Computed values

According to at 0 K, r²SCAN+rVV10, PbPr2Se4 (I-42d) has a maximum clamped Pockels coefficient r^S of 1.95 pm/V, a n³r^S in the optimum orientation of 65.0 pm/V and a maximum ratio of clamped n³r to the dielectric constant in the field direction of 1.66 pm/V.
At the at 0 K, r²SCAN level, Cs2Te3 (Cmc21) shows a maximum clamped Pockels coefficient r^S of 55.99 pm/V, a maximum ratio of clamped n³r to the dielectric constant in the field direction of 111.21 pm/V and a n³r^S in the optimum orientation of 1178.7 pm/V.